r²SCAN+rVV10 gives Fr2AgCmBr6 in Fm-3m a largest local spin moment inside an integration sphere of 6.72 μ_B.

r2SCAN gives tetragonal BaTiO3 in P4mm an average QTAIM charge of Ba of 1.58 e, an average QTAIM charge of Ti of 2.30 e and an average QTAIM charge of O of -1.29 e.

r2SCAN predicts that CdZnS2 in Pmm2 has a calculated widest gap in the density of states around E_F of 1.870 eV and a calculated energy gap between occupied and unoccupied states of 1.870 eV.

PET-OMAD-S (machine-learned potential) predicts that pyroxene-type BiGaO3 ((010) biaxial strain, ε = -0.75%) has an E_strain of 0.540 meV atom⁻¹ and a mean in-plane stress (negative in compression) of -0.855 GPa.

r²SCAN with HSE06 band edges predicts that arsenic on the phosphorus site in arsenopyrite-type rhodium diphosphide (Wyckoff position 4e (0.34, 0.62, 0.13), at the chemical potential limit most favorable to the defect) has a midgap formation energy of 0.07 eV.

r²SCAN shifted to the HSE06 gap predicts that N2 Na1 V1 in #122 has a refractive index n (λ → ∞) of 2.75, an electronic dielectric constant of 7.58, a refractive index at 589 nm of 3.24, a long-wavelength Δn of 0.153, a birefringence at 589 nm of 0.205 and an optical absorption edge at 1 μm⁻¹ (direct transitions only) of 2.55 eV.

r²SCAN+rVV10 gives Al-terminated 211 MAX-structured Ti2AlN(0001) with a Ta(110) overlayer a reversible work per unit area to separate the interface into two free surfaces of 4.07 J/m2, an interfacial work of adhesion (bounded above by 2γ of the metal) of 4.07 J/m2, a Young contact angle θ_Y of 64.9 degrees and a film–substrate separation of 2.24 Å.

a fit to the RPA's screening (on r²SCAN's bands) predicts that Ba3 P6 Si4 in #11 has a range-separation parameter μ of 1.23 Å⁻¹.